Within HSE06, rhombohedral LiCa3FeO6 [R-3c] is found to have a max. abs. magnetic moment per Fe atom (within atomic spheres) of 2.70 μ_B.
CsSrMnCl6 [C2] was studied in HSE06, where its max. abs. magnetic moment per Mn atom (within atomic spheres) equals 3.74 μ_B.
Na3In2CrO6 [C2/m] was studied in HSE06, where its max. abs. magnetic moment per Cr atom (within atomic spheres) equals 2.53 μ_B.
Within HSE06, tetragonal FeRhTeO6 [P42nm] is found to have a max. abs. magnetic moment per Fe atom (within atomic spheres) of 4.04 μ_B.
Within HSE06, monoclinic Li4CuNi3O8 [C2/m] is found to have a max. abs. magnetic moment per Ni atom (within atomic spheres) of 0.90 μ_B and a max. abs. magnetic moment per O atom (within atomic spheres) of 0.12 μ_B.
Within HSE06, hexagonal RaCoO3 [P63/mmc] is found to have a max. abs. magnetic moment per Co atom (within atomic spheres) of 1.00 μ_B.
orthorhombic RbCrF5 [Pmc21] was studied in HSE06, where its max. abs. magnetic moment per Cr atom (within atomic spheres) equals 1.60 μ_B.
tetragonal Rb2FeIF6 [I4/mmm] was studied in HSE06, where its max. abs. magnetic moment per Fe atom (within atomic spheres) equals 4.05 μ_B and its max. abs. magnetic moment per F atom (within atomic spheres) equals 0.11 μ_B.
CsCdPdF6 [Imma] was studied in HSE06, where its max. abs. magnetic moment per Pd atom (within atomic spheres) equals 0.56 μ_B.
Within HSE06, monoclinic Bi4Al7CrO18 [P2] is found to have a max. abs. magnetic moment per Cr atom (within atomic spheres) of 2.43 μ_B.
monoclinic Ta4WSe10 [Cm] was studied in HSE06, where its max. abs. magnetic moment per Ta atom (within atomic spheres) equals 0.46 μ_B.
tetragonal CeZnGeO [P4/nmm] was studied in HSE06, where its max. abs. magnetic moment per Ce atom (within atomic spheres) equals 0.83 μ_B.
Within HSE06, monoclinic CsCrSnF6 [Cm] is found to have a max. abs. magnetic moment per Cr atom (within atomic spheres) of 2.36 μ_B.
Within HSE06, triclinic Na3AlF7 [P-1] is found to have a max. abs. magnetic moment per F atom (within atomic spheres) of 0.67 μ_B.
Within HSE06, tetragonal Rb4RhGeCl12 [P4/mmm] is found to have a max. abs. magnetic moment per Rh atom (within atomic spheres) of 0.68 μ_B.
Ra2NiPoO6 [R-3m] was studied in HSE06, where its max. abs. magnetic moment per Ni atom (within atomic spheres) equals 1.67 μ_B.